| Formula | Space group | Theory | Result |
|---|---|---|---|
| Mg7Au | Fm-3m | r²SCAN | main component Vzz of the EFG tensor at Au 0.00 ×10²¹ V/m² |
| Ca2Pd4GeSi | P-3m1, #164 | r²SCAN | main component Vzz of the EFG tensor at Ca -2.62 ×10²¹ V/m²; EFG asymmetry parameter η at the Ca site 0.00; magnitude of the Ca quadrupole coupling constant 2.59 MHz; highest NQR transition frequency for Ca 0.555 MHz; main component Vzz of the EFG tensor at Ge 10.0 ×10²¹ V/m²; EFG asymmetry parameter η at the Ge site 0.00 |
| K2N3 | Fdd2, #43 | r2SCAN+rVV10 | main component Vzz of the EFG tensor at K -1.38 ×10²¹ V/m²; EFG asymmetry parameter η at the K site 0.66; magnitude of the K quadrupole coupling constant 2.00 MHz; highest NQR transition frequency for K 1.07 MHz |
| ScZrB24 | R-3m, #166 | r²SCAN | main component Vzz of the EFG tensor at Sc 0.06 ×10²¹ V/m²; EFG asymmetry parameter η at the Sc site 0.00; magnitude of the Sc quadrupole coupling constant 0.318 MHz; highest NQR transition frequency for Sc 0.068 MHz; main component Vzz of the EFG tensor at Zr -0.18 ×10²¹ V/m²; EFG asymmetry parameter η at the Zr site 0.00 |
| CsNaThI6 | P-31c, #163 | r2SCAN+rVV10 | main component Vzz of the EFG tensor at Cs 0.131 ×10²¹ V/m²; EFG asymmetry parameter η at the Cs site 0.00; magnitude of the Cs quadrupole coupling constant 0.011 MHz; highest NQR transition frequency for Cs 0.002 MHz; main component Vzz of the EFG tensor at Na -0.041 ×10²¹ V/m²; EFG asymmetry parameter η at the Na site 0.00 |
| Y3Rh2Ag | P4/mmm, #123 | r²SCAN | main component Vzz of the EFG tensor at Rh -0.10 ×10²¹ V/m²; EFG asymmetry parameter η at the Rh site 0.00; main component Vzz of the EFG tensor at Ag 1.47 ×10²¹ V/m²; EFG asymmetry parameter η at the Ag site 0.00 |
| Zr4FePd | P4/mcc, #124 | r²SCAN | main component Vzz of the EFG tensor at Pd -7.48 ×10²¹ V/m²; EFG asymmetry parameter η at the Pd site 0.43; magnitude of the Pd quadrupole coupling constant 119 MHz; highest NQR transition frequency for Pd 34.6 MHz |
| Rb2ScGaI6 | R-3, #148 | r2SCAN+rVV10 | main component Vzz of the EFG tensor at I 23.7 ×10²¹ V/m²; EFG asymmetry parameter η at the I site 0.05; magnitude of the I quadrupole coupling constant 394 MHz; highest NQR transition frequency for I 118 MHz |
| Ba6Ag5Ge | Immm, #71 | r²SCAN | main component Vzz of the EFG tensor at Ge 2.53 ×10²¹ V/m²; EFG asymmetry parameter η at the Ge site 0.69; magnitude of the Ge quadrupole coupling constant 12.0 MHz; highest NQR transition frequency for Ge 1.92 MHz |
| AgPd2Se4 | Fd-3m | r²SCAN | main component Vzz of the EFG tensor at Ag 0.00 ×10²¹ V/m²; main component Vzz of the EFG tensor at Se -2.20 ×10²¹ V/m²; EFG asymmetry parameter η at the Se site 0.00 |
| Zr3RhPd2 | Cmmm, #65 | r²SCAN | main component Vzz of the EFG tensor at Rh 2.19 ×10²¹ V/m²; EFG asymmetry parameter η at the Rh site 0.32; main component Vzz of the EFG tensor at Pd 2.47 ×10²¹ V/m²; EFG asymmetry parameter η at the Pd site 0.93; magnitude of the Pd quadrupole coupling constant 39.4 MHz; highest NQR transition frequency for Pd 10.5 MHz |
| Rh3In3Ga | R-3m, #166 | r²SCAN | main component Vzz of the EFG tensor at Ga 7.71 ×10²¹ V/m²; EFG asymmetry parameter η at the Ga site 0.00; magnitude of the Ga quadrupole coupling constant 31.9 MHz; highest NQR transition frequency for Ga 15.9 MHz |
| As4O5Cl2 | P2_1/c, #14 | r2SCAN+rVV10 | main component Vzz of the EFG tensor at Cl 19.9 ×10²¹ V/m²; EFG asymmetry parameter η at the Cl site 0.18; magnitude of the Cl quadrupole coupling constant 39.3 MHz; highest NQR transition frequency for Cl 19.8 MHz |
| AgZnScCl6 | P-31c, #163 | r²SCAN | main component Vzz of the EFG tensor at Ag -1.01 ×10²¹ V/m²; EFG asymmetry parameter η at the Ag site 0.00; main component Vzz of the EFG tensor at Zn 0.018 ×10²¹ V/m²; EFG asymmetry parameter η at the Zn site 0.00; magnitude of the Zn quadrupole coupling constant 0.053 MHz; highest NQR transition frequency for Zn 0.016 MHz |
| ScTa4C5 | R-3m, #166 | r²SCAN | main component Vzz of the EFG tensor at Sc 0.36 ×10²¹ V/m²; EFG asymmetry parameter η at the Sc site 0.00; magnitude of the Sc quadrupole coupling constant 1.92 MHz; highest NQR transition frequency for Sc 0.411 MHz |
| descloizite (PbZnVO4(OH)) | - | r²SCAN | main component Vzz of the EFG tensor at V 1.13 ×10²¹ V/m²; EFG asymmetry parameter η at the V site 0.37; magnitude of the V quadrupole coupling constant 1.42 MHz; highest NQR transition frequency for V 0.299 MHz; main component Vzz of the EFG tensor at H 3.44 ×10²¹ V/m²; EFG asymmetry parameter η at the H site 0.00 |
| LaPdPtAl | R3m, #160 | r²SCAN | main component Vzz of the EFG tensor at La -12.1 ×10²¹ V/m²; EFG asymmetry parameter η at the La site 0.00; magnitude of the La quadrupole coupling constant 60.5 MHz; highest NQR transition frequency for La 13.0 MHz; main component Vzz of the EFG tensor at Pd 9.03 ×10²¹ V/m²; EFG asymmetry parameter η at the Pd site 0.00 |
| Sc4RuPd2In | R-3m, #166 | r²SCAN | main component Vzz of the EFG tensor at Ru 4.21 ×10²¹ V/m²; EFG asymmetry parameter η at the Ru site 0.00; magnitude of the Ru quadrupole coupling constant 46.9 MHz; highest NQR transition frequency for Ru 14.1 MHz; main component Vzz of the EFG tensor at Pd -1.31 ×10²¹ V/m²; EFG asymmetry parameter η at the Pd site 0.00 |
| Ti3NbSb | P-1 | r²SCAN | main component Vzz of the EFG tensor at Sb 3.12 ×10²¹ V/m²; EFG asymmetry parameter η at the Sb site 0.28; magnitude of the Sb quadrupole coupling constant 40.9 MHz; highest NQR transition frequency for Sb 12.1 MHz |
| Ti2IrSe6 | C2/m | r2SCAN+rVV10 | main component Vzz of the EFG tensor at Ti -3.89 ×10²¹ V/m²; EFG asymmetry parameter η at the Ti site 0.34; magnitude of the Ti quadrupole coupling constant 23.2 MHz; highest NQR transition frequency for Ti 4.91 MHz |
| TiNbPdAl | P4mm | r²SCAN | main component Vzz of the EFG tensor at Ti -1.75 ×10²¹ V/m²; EFG asymmetry parameter η at the Ti site 0.66; magnitude of the Ti quadrupole coupling constant 10.4 MHz; highest NQR transition frequency for Ti 2.14 MHz; main component Vzz of the EFG tensor at Nb 1.61 ×10²¹ V/m²; EFG asymmetry parameter η at the Nb site 0.30 |
| Er6Zn23Ge | Fm-3m, #225 | r²SCAN | main component Vzz of the EFG tensor at Ge 0.00 ×10²¹ V/m² |
| BaSrCd2O2S2 | P3m1 | r²SCAN | main component Vzz of the EFG tensor at Ba 12.2 ×10²¹ V/m²; EFG asymmetry parameter η at the Ba site 0.00; magnitude of the Ba quadrupole coupling constant 69.5 MHz; highest NQR transition frequency for Ba 34.8 MHz; main component Vzz of the EFG tensor at Sr 10.8 ×10²¹ V/m²; EFG asymmetry parameter η at the Sr site 0.00 |
| CaRhGe2 | Cmcm, #63 | r²SCAN | main component Vzz of the EFG tensor at Ge 9.40 ×10²¹ V/m²; EFG asymmetry parameter η at the Ge site 0.52; magnitude of the Ge quadrupole coupling constant 44.6 MHz; highest NQR transition frequency for Ge 7.26 MHz |